Simulation summary

[r2SCAN] BaAsF5 (space group P-1): rms displacement at 298 K (F, a) = 0.147 Å, rms displacement at 298 K (F, b) = 0.157 Å, rms displacement at 298 K (F, c) = 0.149 Å
[r2SCAN] Bi3Br2LiO4 (space group Amm2, #38): distance to the next valence band = 0.24 eV
[r2SCAN with HSE06 band edges] BiLaO4 (space group C2/c, #15), F-for-O substitution (FO), 8f (0.16, 0.29, 0.66), at equilibrium with the competing phases the host would decompose into (remark: further charges may be stable): formation energy with Fermi level in mid gap = -0.12 eV
[r2SCAN with HSE06 band edges] ordered Sc0.125Ga0.875N (space group Cm, #8), vacancy on the N sublattice (VN), 2a site (0.76, 0, 0.65), most favorable growth conditions for the defect (remark: further charges may be stable): formation energy with Fermi level at valence band top (charge +3) = -1.51 eV, formation energy with Fermi level at valence band top (charge +2) = -1.09 eV, formation energy with Fermi level at valence band top (charge +1) = -0.39 eV, formation energy with Fermi level at valence band top (charge 0) = 2.43 eV, formation energy with Fermi level at valence band top (charge -1) = 5.76 eV, formation energy with Fermi level at valence band top (charge -2) = 9.36 eV
[SCAN+rVV10] ordered Ga1.5Al0.5NP (space group Amm2, #38), Hg-for-Al substitution (HgAl), substitution level 1/4 (remark: doubtful): net spin moment of the cell = 0.154 μB, largest spin moment on one atom = 0.021 μB
[r2SCAN+rVV10] 1L-HfSe2 supported on Nb(100): unrelaxed work of separation = 2.317 J/m², spacing = 1.721 Å, work function of the contact = 3.668 eV, change of vacuum level on adding the sheet = 1.233 eV
[r2SCAN+rVV10] Al3Bi2Mg6SbTe6 (space group P31m, #157), (10-10) slab: surface ionization energy = 5.21 eV
[HSE06] Be3PoTe2 (space group P3m1, #156): calculated band gap = 2.33 eV
[r2SCAN] AlGaSe4Zn (space group I-4, #82): electron density of states mass = 0.20 m_e, effective density of conduction states at 300 K = 2.2e+18 per cm³, distance to the next conduction band = 0.79 eV, hole mass = 0.70 m_e, hole density of states mass = 2.5 m_e, effective density of valence states at 300 K = 9.9e+19 per cm³
[r2SCAN+U] MoO24P6V3 (space group P1, #1): energy above hull = 29 meV/atom, density = 3.11 g/cm³
[r2SCAN] Cu2La2O2SeTe (space group P4mm, #99) (remark: signs depend on the cell's orientation): Pockels coefficient (r51) = 0.96 pm/V, Pockels coefficient (r33) = 0.94 pm/V, Pockels coefficient (r13) = -0.64 pm/V
[DD-r2SCANH with spin-orbit coupling] AgBHg2S4 (space group Pmn21, #31): excess of the least direct gap over the band gap by DD-r2SCANH = 0.00 eV